DFT results

crystal & space group & case & method & result \\
\hline
ZnHg$_{2}$SeTe$_{2}$ & #44 & uniaxial [100] strain of -1.2% & Stillinger-Weber (force field) & energy relative to the unstrained cell 0.399 meV/atom; uniaxial stress, positive in tension -0.346 GPa \\
Sn$_{2}$Pb$_{3}$Se$_{5}$ & #139 & +0.5% (001) biaxial strain & MACE-MPA-0 (machine-learned potential) & energy relative to the unstrained cell 0.503 meV/atom; mean in-plane stress, positive in tension 0.543 GPa \\
Hf$_{7}$Pb$_{2}$O$_{16}$ & #148 & shear strain of +3.6% between the [1-100] and [0001] directions & PBEsol & energy relative to the unstrained cell 4.789 meV/atom; shear stress 3.425 GPa \\
AuAg$_{2}$Na$_{3}$F$_{6}$ & #12 & -0.8% (001) biaxial strain & rev-vdW-DF2 & energy relative to the unstrained cell 0.210 meV/atom; mean in-plane stress, positive in tension -0.363 GPa \\